DFT results

Cr-Co-Pt compound Cr2CoPt9 (#123)
functional: r²SCAN
PDOS(E_F) of chromium 3d orbitals per eV per atom of Cr: 1.13
PDOS(E_F) of cobalt 3d orbitals per eV per atom of Co: 0.70
PDOS(E_F) of platinum 5d orbitals per eV per atom of Pt: 0.99

Ca-Mg-Cu compound CaMgCu (#14)
functional: r²SCAN
electron occupation of the 3d subshell per copper atom: 9.9
mean energy of the filled copper 3d states measured from the Fermi level: -3.04 eV

Ge2InTe3Y6 (#12)
functional: r2SCAN+rVV10
imaginary part of the interband dielectric function at 0.5 eV: 26
imaginary part of the interband dielectric function at 0.75 eV: 18
imaginary part of the interband dielectric function at 1 eV: 16
imaginary part of the interband dielectric function at 1.25 eV: 14
imaginary part of the interband dielectric function at 1.5 eV: 12
imaginary part of the interband dielectric function at 2 eV: 9.3

BaVF5 (barium vanadium fluoride) (#19)
functional: r2SCAN+U shifted to the HSE06 gap
index of refraction along a at a wavelength of 589 nm: 1.54
refractive index along the b axis at 589 nm: 1.58
c-axis refractive index at 589 nm: 1.57

weberite-type Ba2O7U2(110)
functional: r²SCAN
specific surface energy: 0.85 J/m2

Hf5Ru6Sb (hafnium ruthenium antimonide) (#71)
functional: r²SCAN
electron occupation of the 5d subshell per hafnium atom: 2.8
mean energy of the filled hafnium 5d states measured from the Fermi level: -3.54 eV
electron occupation of the 4d subshell per ruthenium atom: 7.4
mean energy of the filled ruthenium 4d states measured from the Fermi level: -3.26 eV
electron occupation of the 5s subshell per antimony atom: 1.4
mean energy of the filled antimony 5s states measured from the Fermi level: -11.70 eV

Ba4P2ClBr (P2/m)
functional: r²SCAN
lowest q = 0 optical phonon frequency ν_opt (minus sign if imaginary): 52.83 cm-1
mean electronic dielectric constant ε_∞: 5.006
static refractive index n(0) averaged over directions: 2.237

BaNiCuGe2 (barium nickel copper germanide) (#119)
functional: r²SCAN
reflectance trough wavelength: 510 nm
reflectance R(λ_dip): 38 %

LiTlAgCl3 (lithium thallium silver chloride) (#11)
functional: r2SCAN+rVV10
m_e* (DOS): 1.1 m_e
effective conduction band density of states (300 K): 3e+19 cm⁻³
gap to the next-higher conduction band: 0.57 eV
valence-band hole effective mass: 3.7 m_e
DOS effective mass m*_DOS (holes): 8.1 m_e
effective density of states at the valence band edge at 300 K: 5.8e+20 cm⁻³

Pt3As2 (platinum arsenide) (#15)
functional: r²SCAN
small-sphere absorption in water over the 400–700 nm range: 14 μm²/μm³
small-sphere absorption in water over the 700–1350 nm range: 4.4 μm²/μm³

K3AuSn4 (Pmmn), 119Sn Mössbauer spectrum
functional: r²SCAN
site-averaged isomer shift δ_IS (CaSnO3 or SnO2 reference): 2.33 mm/s

W-Mn-Ru compound WMn8Ru3 (#156)
functional: r²SCAN
mean atoms-in-molecules (AIM) charge on W: 0.26 e
mean atoms-in-molecules (AIM) charge on Mn: 0.17 e
mean atoms-in-molecules (AIM) charge on Ru: -0.54 e

CaSnO3(01-12) (R-3)/Cs2HgO2(101) (I4/mmm) heterojunction
functional: r2SCAN+rVV10 with HSE06 band edges
band offset VBM(CaSnO3) − VBM(Cs2HgO2): -0.812 eV
band offset CBM(CaSnO3) − CBM(Cs2HgO2): 0.583 eV

diindium pentatelluride (#87)
functional: HSE
computed E_gap: 1.68 eV

NiMo0.25W0.75O4 (#13), statistically disordered mixed crystal
functional: HSE
computed E_gap: 3.62 eV

CuInSTe (#9)
functional: r2SCAN with spin–orbit coupling
remark: The undoped crystal's own electrons and holes change the coefficient by 10 μV/K or more up to 10¹⁸ per cm³ at 600 K and up to 10¹⁹ at 900 K, and the second set's often at heavier doping and lower temperature too. Those values, of which some even have their sign reversed, hang on the gap, and on giving electrons and holes the same relaxation time. r2SCAN usually makes a gap too narrow. HSE06 gives these bands a gap of 1.00 eV
intrinsic S at T = 300 K (DOS scattering model): -719 μV/K
intrinsic S at T = 600 K (DOS scattering model): -342 μV/K
intrinsic S at T = 900 K (DOS scattering model): -217 μV/K

Ti2WMn3 (P4/mmm), neutral Mn vacancy (8-fold site), 24-atom cell
functional: GGA-PBEsol
electronic DOS in a window of about ±0.4 eV centered on the Fermi energy: 0.778 states/eV per atom
M_tot per cell: 0.000 μB
max. atomic spin moment m_s: 0.000 μB

V2MoCrN4 (P-6m2)
functional: DFT-LDA
electronic DOS in a window of about ±0.2 eV centered on the Fermi energy: 0.496 states/eV per atom

amorphous Ta0.69Si0.31O2.345
functional: r2SCAN with HSE06's shift
remark: a learned potential made the glass
computed Tauc optical gap: 4.908 eV
RI at 633 nm: 1.913

Sc-Fe-Ag compound Sc2FeAg (#123)
functional: DFT-LDA
remark: without LO-TO splitting
maximum zone-center phonon frequency (no LO-TO splitting): 297 cm-1

Ag2CdSSe3Si (#8)
functional: r2SCAN+rVV10
shear modulus: 13.8 GPa
Young's modulus (Y): 38.1 GPa
Poisson's coefficient ν: 0.39
crystal density: 5.33 g/cm3
bulk modulus B: 55.0 GPa
A^U: 0.55

Co-Ir-Zn compound CoIr2Zn (#160)
functional: r2SCAN with spin–orbit coupling
orbital moment of Co for c-axis magnetisation: 0.106 μB

C3Si2Ti (#186)
functional: r²SCAN
E_form: -0.26 eV/atom

ordered Mg0.25Cd0.75Se0.25Te0.75 (#156), uniaxially strained by +0.75% along [11-20]
functional: PET-MAD-S 1.6 (machine-learned potential)
lowest q = 0 optical phonon frequency ν_opt (minus sign if imaginary): 21.21 cm-1

C14H13NO (#7)
functional: HSE
computed minimum direct band gap: 3.10 eV
computed band gap with SOC: 3.10 eV

double perovskite Ba2MoO6Zn, F-for-O substitution (F_{O})
functional: r2SCAN with HSE06 band edges
remark: further charges may be stable
300 K emission peak width (FWHM) for capture of a VBM hole by the 0 charge state: 0.63 eV

C12Cl10S2 (#15)
functional: r2SCAN+rVV10
electron effective mass along a direction 10° from [101]: 1.2 m_e
electron effective mass m_e* along the b direction: 2.6 m_e
electron effective mass along a direction 14° from [10−1]: 3.4 m_e

Rb2LiCmBr6 (#225)
functional: r2SCAN+rVV10 shifted to the HSE06 gap
photon energy hν at the 10 per micron onset of direct absorption: 6.26 eV
optical absorption coefficient for vertical transitions at a wavelength of 589 nm: 0.00 per μm
ideal PCE at 0.5 μm absorber thickness (direct transitions only): 0.0 %

AsBi2Te3Y6 (#12)
functional: r2SCAN+rVV10
B_0: 65 GPa

GaAl7O12 (R-3), Dy on Ga's site
functional: r2SCAN with HSE06 band edges
remark: 4f levels left out
(0/1+) defect level above the top of the valence band: 1.17 eV
(0/1+) defect level below the bottom of the conduction band: 6.23 eV
(2−/0) defect level above the top of the valence band: 7.04 eV
(2−/0) defect level below the bottom of the conduction band: 0.36 eV

La4SnBi2Se (lanthanum tin bismuth selenide) (#10)
functional: r2SCAN+rVV10
density of states at the Fermi level with spin-orbit coupling: 0.14 per eV per atom

Bi(01-12) (R-3m) on a TiN(100) (Fm-3m) substrate
functional: r2SCAN+rVV10
work of separation W_sep: 0.806 J/m2
d_min (film–substrate): 3.22 Å
ΔΦ (Bi relative to TiN): 1.29 eV